Calculated properties

## C26H8F4N4S2 [P21/c]
HSE06+D3 results
unit cell volume: 1053 Å³
number of atoms in the cell: 88
volume per atom: 11.96 Å³

## Sc2Te3 [C2/c, #15]
r2SCAN results
unit cell volume (20 atoms): 606.4 Å³

## GePtSi [P-62m, #189]
PBEsol results
unit cell volume: 145.4 Å³
number of formula units Z: 3

## Sc2Te [P6_3/mmc, #194]
r²SCAN+rVV10 results
unit cell volume (Z = 2): 155.5 Å³

## Al11Ti5 [P4mm, #99]
OFR2 results
unit cell volume: 248.2 Å³
number of atoms in the cell: 16

## Ge2Ni2PdPtSi2 [Pm, #6]
BLYP results
unit cell volume (Z = 1): 125.7 Å³

## Rh2SnTe [P21/m]
r²SCAN+rVV10 results
unit cell volume (Z = 4): 298.4 Å³

## KNaCaNbAs3 [Pnma]
r2SCAN results
unit cell volume: 754.0 Å³
number of atoms in the cell: 28

## Ba7Ca8GeO16 [Pmn2_1, #31]
r²SCAN0 results
unit cell volume: 1114 Å³
number of atoms in the cell: 64
volume per atom: 17.40 Å³

## Fe3Y2Zn [R-3m, #166]
rVV10 results
unit cell volume (hexagonal axes, Z = 3): 301.4 Å³
volume per atom: 16.75 Å³

## Al4O9Rh2 [C2/m, #12]
HSE06 results
unit cell volume (60 atoms): 565.2 Å³

## Hg5SSe2Te2 [Imm2, #44]
LDA results
unit cell volume: 592.9 Å³
number of formula units Z: 2

## Be2P2Zn [R3m, #160]
r2SCAN results
unit cell volume (hexagonal axes): 223.5 Å³
number of atoms in the cell: 15
volume per atom: 14.90 Å³

## Ba3Ge2Si2 [Immm, #71]
PET-OMat-S (machine-learned potential) results
unit cell volume (14 atoms): 422.0 Å³

## AgIn4 [C2/m, #12]
PBEsol results
unit cell volume: 233.5 Å³
number of formula units Z: 2
volume per atom: 23.35 Å³

## CrO4Pb [I4_1/a, #88]
r²SCAN+U results
unit cell volume: 335.3 Å³
number of formula units Z: 4
volume per atom: 13.97 Å³

## LaOPZn [R-3m, #166]
PBEsol results
unit cell volume (hexagonal axes): 430.4 Å³
number of formula units Z: 6

## Mg4O7Zn3 [Cmmm, #65]
r2SCAN results
unit cell volume: 531.4 Å³
number of atoms in the cell: 56

## Ba2TaSnO6 [P4/mmm]
MACE-MPA-0 (machine-learned potential) results
unit cell volume: 150.4 Å³
number of formula units Z: 1

## O23S6Sc4 [P1, #1]
r2SCAN results
unit cell volume: 489.4 Å³
number of atoms in the cell: 33

## Ni2SiY [P6_3/mmc, #194]
r2SCAN results
unit cell volume: 126.0 Å³
number of formula units Z: 2
volume per atom: 15.75 Å³

## MnCoIrGe [F-43m]
r2SCAN results
unit cell volume: 207.8 Å³
number of formula units Z: 4

## luzonite-type As4Ga3In
PET-OMAD-S+D3(BJ) (machine-learned potential) results
unit cell volume: 186.4 Å³
number of atoms in the cell: 8
volume per atom: 23.30 Å³

## tetragonal H2O4PRb
r²SCAN+rVV10 results
unit cell volume: 404.8 Å³
number of formula units Z: 4
volume per atom: 12.65 Å³

## Al2In3NP4 [Cm, #8]
r²SCAN+rVV10 results
unit cell volume (20 atoms): 418.7 Å³
volume per atom: 20.94 Å³

## Al4C3Mo [R-3m, #166]
r2SCAN results
unit cell volume (hexagonal axes, Z = 6): 590.4 Å³

## CuPdSnZn [I-4m2, #119]
rev-vdW-DF2 results
unit cell volume: 129.9 Å³
number of atoms in the cell: 8
volume per atom: 16.24 Å³

## CaCsInS3 [Cmcm, #63]
vdW-DF3-opt2 results
unit cell volume: 699.4 Å³
number of formula units Z: 4

## PSi [C2/m, #12]
HSE06+D3(BJ) results
unit cell volume (Z = 12): 458.0 Å³

## AlRuY4 [C2/c, #15]
r2SCAN results
unit cell volume (Z = 4): 644.9 Å³

## ScCuSe2 [P3m1]
r2SCAN results
unit cell volume (Z = 1): 83.65 Å³

## AlPO4 [P21]
PBE+D3(BJ) results
unit cell volume (12 atoms): 176.3 Å³